Simulation summary

orthorhombic CaScNi₁₀ (Pmmm) | r²SCAN | plasma frequency: 4.04 eV | rms Fermi velocity: 3.24 ×10⁵ m/s | resistivity times mean free path: 11.7 ×10⁻¹⁶ Ω m² | lowest plasma frequency: 3.66 eV | highest plasma frequency: 4.47 eV | resistivity times mean free path along best axis: 9.22 ×10⁻¹⁶ Ω m²
hexagonal YPd₆Sn₄ (P-6m2) | r²SCAN | plasma frequency: 3.36 eV | rms Fermi velocity: 3.88 ×10⁵ m/s | resistivity times mean free path: 19.3 ×10⁻¹⁶ Ω m² | lowest plasma frequency: 3.24 eV | highest plasma frequency: 3.59 eV | resistivity times mean free path along best axis: 16.3 ×10⁻¹⁶ Ω m²
monoclinic Hf₂ZrPd₄As₄ (Pm) | r²SCAN | plasma frequency: 0.92 eV | rms Fermi velocity: 2.56 ×10⁵ m/s | resistivity times mean free path: 162 ×10⁻¹⁶ Ω m² | lowest plasma frequency: 0.68 eV | highest plasma frequency: 1.06 eV | resistivity times mean free path along best axis: 108 ×10⁻¹⁶ Ω m²
HfNb3Ru4 (Pmmm) | r²SCAN | plasma frequency: 4.65 eV | rms Fermi velocity: 3.70 ×10⁵ m/s | resistivity times mean free path: 9.49 ×10⁻¹⁶ Ω m² | lowest plasma frequency: 3.37 eV | highest plasma frequency: 5.23 eV | resistivity times mean free path along best axis: 7.51 ×10⁻¹⁶ Ω m²
orthorhombic Na₂Cd₂F₇ (Cmmm) | r²SCAN | plasma frequency: 0.93 eV | rms Fermi velocity: 0.79 ×10⁵ m/s | resistivity times mean free path: 50.7 ×10⁻¹⁶ Ω m² | lowest plasma frequency: 0.75 eV | highest plasma frequency: 1.03 eV | resistivity times mean free path along best axis: 45.7 ×10⁻¹⁶ Ω m²
Nb12Ga3Sn (Pmmm) | r²SCAN | plasma frequency: 3.07 eV | rms Fermi velocity: 2.18 ×10⁵ m/s | resistivity times mean free path: 12.5 ×10⁻¹⁶ Ω m² | lowest plasma frequency: 2.98 eV | highest plasma frequency: 3.13 eV | resistivity times mean free path along best axis: 12.0 ×10⁻¹⁶ Ω m²
Y4AlGe4 (C2/m) | r²SCAN | plasma frequency: 2.87 eV | rms Fermi velocity: 4.14 ×10⁵ m/s | resistivity times mean free path: 26.8 ×10⁻¹⁶ Ω m² | lowest plasma frequency: 2.51 eV | highest plasma frequency: 3.36 eV | resistivity times mean free path along best axis: 20.5 ×10⁻¹⁶ Ω m²
orthorhombic Y₃SnS₂ (Immm) | r²SCAN | plasma frequency: 3.74 eV | rms Fermi velocity: 6.45 ×10⁵ m/s | resistivity times mean free path: 23.4 ×10⁻¹⁶ Ω m² | lowest plasma frequency: 3.37 eV | highest plasma frequency: 4.06 eV | resistivity times mean free path along best axis: 21.9 ×10⁻¹⁶ Ω m²
tetragonal ZnInGa₅ (P4/mmm) | r²SCAN | plasma frequency: 8.87 eV | rms Fermi velocity: 13.0 ×10⁵ m/s | resistivity times mean free path: 8.47 ×10⁻¹⁶ Ω m² | lowest plasma frequency: 8.17 eV | highest plasma frequency: 9.21 eV | resistivity times mean free path along best axis: 8.00 ×10⁻¹⁶ Ω m²
monoclinic ZnTi₅N₆ (C2/m) | r²SCAN | plasma frequency: 4.75 eV | rms Fermi velocity: 4.78 ×10⁵ m/s | resistivity times mean free path: 11.2 ×10⁻¹⁶ Ω m² | lowest plasma frequency: 3.65 eV | highest plasma frequency: 5.71 eV | resistivity times mean free path along best axis: 8.00 ×10⁻¹⁶ Ω m²
cubic HfIrPtZn (F-43m) | r²SCAN | plasma frequency: 5.80 eV | rms Fermi velocity: 6.41 ×10⁵ m/s | resistivity times mean free path: 9.75 ×10⁻¹⁶ Ω m²
triclinic Au₅Ga₂Al₂ (P-1) | r²SCAN | plasma frequency: 5.58 eV | rms Fermi velocity: 9.02 ×10⁵ m/s | resistivity times mean free path: 15.2 ×10⁻¹⁶ Ω m² | lowest plasma frequency: 5.07 eV | highest plasma frequency: 6.29 eV | resistivity times mean free path along best axis: 12.4 ×10⁻¹⁶ Ω m²
tetragonal YIr₂Ga₂ (I4/mmm) | r²SCAN | plasma frequency: 5.40 eV | rms Fermi velocity: 5.66 ×10⁵ m/s | resistivity times mean free path: 10.1 ×10⁻¹⁶ Ω m² | lowest plasma frequency: 4.99 eV | highest plasma frequency: 5.59 eV | resistivity times mean free path along best axis: 9.51 ×10⁻¹⁶ Ω m²
tetragonal CuAl₂Se₄ (I-42m) | r²SCAN | plasma frequency: 2.50 eV | rms Fermi velocity: 3.08 ×10⁵ m/s | resistivity times mean free path: 25.3 ×10⁻¹⁶ Ω m² | lowest plasma frequency: 1.33 eV | highest plasma frequency: 2.91 eV | resistivity times mean free path along best axis: 19.6 ×10⁻¹⁶ Ω m²
tetragonal V₃W₂Ru (P4/mmm) | r²SCAN | plasma frequency: 5.85 eV | rms Fermi velocity: 6.09 ×10⁵ m/s | resistivity times mean free path: 9.37 ×10⁻¹⁶ Ω m² | lowest plasma frequency: 5.48 eV | highest plasma frequency: 6.03 eV | resistivity times mean free path along best axis: 8.99 ×10⁻¹⁶ Ω m²
Ni14GaSi (P4/mmm) | r²SCAN | plasma frequency: 4.24 eV | rms Fermi velocity: 2.47 ×10⁵ m/s | resistivity times mean free path: 9.97 ×10⁻¹⁶ Ω m² | lowest plasma frequency: 3.88 eV | highest plasma frequency: 4.41 eV | resistivity times mean free path along best axis: 9.34 ×10⁻¹⁶ Ω m²
tetragonal Ca₂RuRhSi₂ (P-4m2) | r²SCAN | plasma frequency: 2.86 eV | rms Fermi velocity: 3.60 ×10⁵ m/s | resistivity times mean free path: 22.6 ×10⁻¹⁶ Ω m² | lowest plasma frequency: 2.22 eV | highest plasma frequency: 3.13 eV | resistivity times mean free path along best axis: 19.8 ×10⁻¹⁶ Ω m²
tetragonal Ir₅Zn (P4/mmm) | r²SCAN | plasma frequency: 7.10 eV | rms Fermi velocity: 5.51 ×10⁵ m/s | resistivity times mean free path: 5.85 ×10⁻¹⁶ Ω m² | lowest plasma frequency: 5.39 eV | highest plasma frequency: 7.82 eV | resistivity times mean free path along best axis: 4.88 ×10⁻¹⁶ Ω m²
DyNiAl2 (Cmcm) | r²SCAN | plasma frequency: 3.94 eV | rms Fermi velocity: 5.18 ×10⁵ m/s | resistivity times mean free path: 17.3 ×10⁻¹⁶ Ω m² | lowest plasma frequency: 3.11 eV | highest plasma frequency: 4.76 eV | resistivity times mean free path along best axis: 12.0 ×10⁻¹⁶ Ω m²
La6CoNiIn2 (P-1) | r²SCAN | plasma frequency: 2.59 eV | rms Fermi velocity: 3.19 ×10⁵ m/s | resistivity times mean free path: 25.2 ×10⁻¹⁶ Ω m² | lowest plasma frequency: 2.05 eV | highest plasma frequency: 2.88 eV | resistivity times mean free path along best axis: 21.3 ×10⁻¹⁶ Ω m²
tetragonal KNa₂Hg₄ (I4/mmm) | r²SCAN | plasma frequency: 4.45 eV | rms Fermi velocity: 7.61 ×10⁵ m/s | resistivity times mean free path: 20.1 ×10⁻¹⁶ Ω m² | lowest plasma frequency: 3.35 eV | highest plasma frequency: 4.90 eV | resistivity times mean free path along best axis: 17.0 ×10⁻¹⁶ Ω m²
tetragonal RuIr₃Ga₄ (I4/mmm) | r²SCAN | plasma frequency: 5.68 eV | rms Fermi velocity: 10.1 ×10⁵ m/s | resistivity times mean free path: 16.0 ×10⁻¹⁶ Ω m² | lowest plasma frequency: 5.59 eV | highest plasma frequency: 5.72 eV | resistivity times mean free path along best axis: 15.7 ×10⁻¹⁶ Ω m²
SrCa3Sn12 (P4/mmm) | r²SCAN | plasma frequency: 4.72 eV | rms Fermi velocity: 9.32 ×10⁵ m/s | resistivity times mean free path: 22.3 ×10⁻¹⁶ Ω m² | lowest plasma frequency: 4.70 eV | highest plasma frequency: 4.74 eV | resistivity times mean free path along best axis: 22.3 ×10⁻¹⁶ Ω m²
tetragonal Pd₂RhSn (P4/mmm) | r²SCAN | plasma frequency: 4.37 eV | rms Fermi velocity: 3.26 ×10⁵ m/s | resistivity times mean free path: 9.54 ×10⁻¹⁶ Ω m² | lowest plasma frequency: 3.83 eV | highest plasma frequency: 4.61 eV | resistivity times mean free path along best axis: 9.07 ×10⁻¹⁶ Ω m²
cubic HfTiRuRh (F-43m) | r²SCAN | plasma frequency: 4.61 eV | rms Fermi velocity: 3.80 ×10⁵ m/s | resistivity times mean free path: 9.33 ×10⁻¹⁶ Ω m²
orthorhombic La₂Zn₃Al (Fmmm) | r²SCAN | plasma frequency: 2.70 eV | rms Fermi velocity: 3.01 ×10⁵ m/s | resistivity times mean free path: 22.5 ×10⁻¹⁶ Ω m² | lowest plasma frequency: 2.65 eV | highest plasma frequency: 2.79 eV | resistivity times mean free path along best axis: 20.5 ×10⁻¹⁶ Ω m²
orthorhombic La₃Pd₄Ga₄ (Immm) | r²SCAN | plasma frequency: 3.51 eV | rms Fermi velocity: 4.42 ×10⁵ m/s | resistivity times mean free path: 18.8 ×10⁻¹⁶ Ω m² | lowest plasma frequency: 3.19 eV | highest plasma frequency: 3.91 eV | resistivity times mean free path along best axis: 15.3 ×10⁻¹⁶ Ω m²
orthorhombic Ca₈MgGa₂ (Immm) | r²SCAN | plasma frequency: 2.12 eV | rms Fermi velocity: 3.53 ×10⁵ m/s | resistivity times mean free path: 42.0 ×10⁻¹⁶ Ω m² | lowest plasma frequency: 1.64 eV | highest plasma frequency: 2.35 eV | resistivity times mean free path along best axis: 35.3 ×10⁻¹⁶ Ω m²
monoclinic Nb₇Ga₃ (C2/m) | r²SCAN | plasma frequency: 2.83 eV | rms Fermi velocity: 2.92 ×10⁵ m/s | resistivity times mean free path: 19.7 ×10⁻¹⁶ Ω m² | lowest plasma frequency: 2.58 eV | highest plasma frequency: 2.96 eV | resistivity times mean free path along best axis: 18.3 ×10⁻¹⁶ Ω m²
Mg2PtGa2 (C2/m) | r²SCAN | plasma frequency: 5.79 eV | rms Fermi velocity: 8.50 ×10⁵ m/s | resistivity times mean free path: 13.2 ×10⁻¹⁶ Ω m² | lowest plasma frequency: 4.40 eV | highest plasma frequency: 6.70 eV | resistivity times mean free path along best axis: 10.1 ×10⁻¹⁶ Ω m²
tetragonal Sc₂AlSnC (P4/mmm) | r²SCAN | plasma frequency: 4.17 eV | rms Fermi velocity: 4.82 ×10⁵ m/s | resistivity times mean free path: 14.9 ×10⁻¹⁶ Ω m² | lowest plasma frequency: 4.13 eV | highest plasma frequency: 4.24 eV | resistivity times mean free path along best axis: 13.9 ×10⁻¹⁶ Ω m²
monoclinic Ba₄Ge₂Bi₅ (P2/m) | r2SCAN+rVV10 | plasma frequency: 3.23 eV | rms Fermi velocity: 5.72 ×10⁵ m/s | resistivity times mean free path: 28.8 ×10⁻¹⁶ Ω m² | lowest plasma frequency: 2.29 eV | highest plasma frequency: 4.02 eV | resistivity times mean free path along best axis: 21.7 ×10⁻¹⁶ Ω m²